{"compound": "MnFe₂Al₄", "space_group": "R-3m, no. 166", "method": "DFT-PBEsol", "remark": "doubtful", "total spin moment [μB per formula unit]": 0.00}
{"compound": "MnAu3", "space_group": "I4/mmm", "method": "DFT-PBEsol", "remark": "other calculations of this phase find no net moment", "total spin moment [μB per formula unit]": 4.23}
{"compound": "Ca₂YBiO₆", "space_group": "P2₁/c, no. 14", "method": "DFT (r2SCAN)", "total spin moment [μB per formula unit]": 0.00}
{"compound": "Sr₂MnMoO₆", "space_group": "I4/mmm, no. 139", "method": "DFT (r2SCAN)", "total spin moment [μB per formula unit]": 3.22}
{"compound": "ScU₃Cu₈Si₈", "space_group": "I4mm, no. 107", "method": "DFT-PBEsol", "remark": "another spin order may be lower", "total spin moment [μB per formula unit]": 6.19}
{"compound": "CaZn₂OS₂", "space_group": "P3m1, no. 156", "method": "DFT (r2SCAN)", "total spin moment [μB per formula unit]": 0.00}
{"compound": "HfBe₂C₂", "space_group": "P-3m1, no. 164", "method": "DFT (r2SCAN)", "total spin moment [μB per formula unit]": 0.00}
{"compound": "TiCrNi₆", "space_group": "Pmm2, no. 25", "method": "DFT-PBEsol", "total spin moment [μB per formula unit]": 0.00}
{"compound": "MgTi(BO₃)₂", "space_group": "R-3, no. 148", "method": "r2SCAN+U", "total spin moment [μB per formula unit]": 0.00}
{"compound": "Ca3Ga3N5", "space_group": "P-1", "method": "DFT (r2SCAN)", "total spin moment [μB per formula unit]": 0.00}
{"compound": "CuMgPtO₄", "space_group": "Imma, no. 74", "method": "r2SCAN+U", "total spin moment [μB per formula unit]": 0.00}
{"compound": "Nb2Fe", "space_group": "Pmmm", "method": "DFT-PBEsol", "total spin moment [μB per formula unit]": 0.80}